r2SCAN+rVV10 run on amorphous Si78La16B6 oxynitride with 44% N (remark: a learned potential made the glass) finished: harmonic lattice specific heat C_V at 500 K = 0.740 J g⁻¹ K⁻¹, harmonic lattice specific heat C_V at 600 K = 0.788 J g⁻¹ K⁻¹
r2SCAN run on Sr3MgPtO6 (R-3c), (01-12) surface, ending in O over Sr, from the bulk band edges finished: surface ionization energy = 4.72 eV
r2SCAN+rVV10 run on PaAg2Cs2Te4 (C2/m) finished: mean energy of the filled protactinium 5f states measured from the valence band edge = -0.65 eV, 5s orbital population per Te atom (occupied states) = 1.7, mean energy of the filled tellurium 5s states measured from the valence band edge = -11.12 eV, 5p orbital population per Te atom (occupied states) = 4.7, mean energy of the filled tellurium 5p states measured from the valence band edge = -2.49 eV
r2SCAN run on PuOs2 (P63/mmc) finished: elastic tensor component C11 = 300 GPa, elastic tensor component C12 = 205 GPa, elastic tensor component C13 = 170 GPa, elastic tensor component C33 = 294 GPa, elastic tensor component C44 = 32.5 GPa
r2SCAN run on Al3Co2Si (Fd-3m) finished: average Bader charge of Co = -2.53 e, average Bader charge of Al = 1.82 e, average Bader charge of Si = -0.40 e
r2SCAN run on Y6PN2S3 (C2/m) finished: ρλ figure of merit along the worst transport axis = 29.9 ×10⁻¹⁶ Ω m²
r2SCAN run on SnRh9Ti2 (P4/mmm) finished: volume per atom = 14.3 Å³/atom
r2SCAN run on AlAgTeSe (Cc) (remark: signs depend on the cell's orientation) finished: nonlinear optical coefficient d32 = 26.1 pm/V, nonlinear optical coefficient d31 = -25.0 pm/V, nonlinear optical coefficient d13 = -11.3 pm/V, nonlinear optical coefficient d11 = -8.88 pm/V, nonlinear optical coefficient d12 = -4.32 pm/V, nonlinear optical coefficient d33 = 1.09 pm/V
r2SCAN run on lanthanum fluoride (P-3c1), calculated at 300 K finished: single-grain lattice thermal conductivity κ_l (a axis, 100 nm grain) = 1.3 W/m·K, b-axis κ_ph within one 100 nm crystallite = 1.3 W/m·K, intragrain lattice thermal conductivity along c for a grain size of 100 nm = 1.4 W/m·K
r2SCAN run on K2UO2S2 (C2/m) finished: closest U–O contact distance = 1.83 Å, closest U–S contact distance = 2.72 Å, closest K–O contact distance = 2.75 Å
AM05 run on Cs2SiCl6 (Fm-3m) finished: enthalpy of formation = -1.57 eV/atom
r2SCAN run on In2Ca5 (R-3m) finished: ε_2^inter(0.5 eV) = 25, ε_2^inter(0.75 eV) = 28, ε_2^inter(1 eV) = 27, ε_2^inter(1.25 eV) = 27, ε_2^inter(1.5 eV) = 20, ε_2^inter(2 eV) = 14
r2SCAN run on Ga2Y4O9 (Pbcn) finished: electron effective mass m_e* along the b direction = 0.40 m_e, electron mass parallel to the c-axis = 0.48 m_e, effective mass of electrons along the crystallographic a axis = 0.49 m_e
HSE06+BSE run on BaSr2AlO4F (I4/mcm), -2.4% biaxial strain in the (110) plane, other dimensions held finished: binding energy of the first direct exciton = 0.705 eV, refractive index at 589 nm including excitonic effects = 1.915
r2SCAN+rVV10 run on C18H20Cu2I2N2O4S2 (P-1), (1-11) surface, ending in half a plane of H2I2 over H finished: average surface stress (f_xx + f_yy)/2 (positive in tension) = -0.1 N/m
r2SCAN run on Zn3Cu3Rh2 (Pmmm) finished: electron–phonon mass-enhancement parameter λ = 0.17, percentage of the electron-phonon coupling constant λ from the three lowest branches = 36 %, superconducting T_c = 0.00 K, T_c^aniso = 0.00 K, electronic specific heat coefficient γ including electron-phonon enhancement = 5.8 mJ/(K² mol of formula units), N_↑(E_F) + N_↓(E_F) = 0.26 per eV per atom